Computed values

Formula, Symmetry, Functional, Formation energy [eV per atom]
Ni₆O₇, R3̄, r2SCAN meta-GGA, -1.1
Ba₃Ca₂Nb₄O₁₅, P3m1, r2SCAN meta-GGA, -3.2